Calculated properties

[r²SCAN] trigonal Be2NaK3H8 [P-3m1, No. 164]: hole mass (in the ab plane) = 3.4 m_e, hole mass (along c) = 1.0 m_e
[r²SCAN with HSE06 band edges] orthorhombic ZnDy2S4 [Pnma, No. 62], dysprosium-on-zinc antisite (Dy_Zn), under the most favorable growth conditions for the defect: formation energy with Fermi level in mid gap = 0.62 eV